Calculated properties

Formula & Space group & Theory & Result \\
\hline
cubic F12Hg3KRb4 & Im-3m, cubic & r²SCAN & average Bader volume of Rb 28.4 Å³; average Bader volume of K 17.1 Å³; average Bader volume of Hg 16.8 Å³; average Bader volume of F 16.9 Å³ \\
tetragonal AgBaCu5P2 & P4/mmm, tetragonal & r²SCAN & average Bader volume of Ba 26.1 Å³; average Bader volume of Cu 12.7 Å³; average Bader volume of Ag 17.0 Å³; average Bader volume of P 22.1 Å³ \\
tetragonal CuNbPt2 & I4/mmm, tetragonal & r²SCAN & average Bader volume of Nb 12.1 Å³; average Bader volume of Pt 18.0 Å³; average Bader volume of Cu 11.2 Å³ \\
orthorhombic Pt2ScSi & Cmcm, orthorhombic & r²SCAN & average Bader volume of Sc 10.2 Å³; average Bader volume of Pt 21.4 Å³; average Bader volume of Si 10.5 Å³ \\